{"formula": "monoclinic VCrTi2Ta2C6", "sg": "C2", "xc": "PBEsol+DMFT", "electronic specific heat coefficient [mJ/(mol K²)]": 18.96}
{"formula": "trigonal Mn3Co5Pt2", "sg": "P3m1", "xc": "PBEsol+DMFT", "electronic specific heat coefficient [mJ/(mol K²)]": 92.19}